First-principles data

Crystal & Symmetry & Theory & Cell volume [Å³] & Number of atoms in the cell \\
\hline
Fr$_{2}$NaGaF$_{6}$ & Fm-3m & LDA+SOC & 636.9 & 40 \\